Ca2Fe2VO8 [P1] by r2SCAN meta-GGA => V/N 12.2 A^3/atom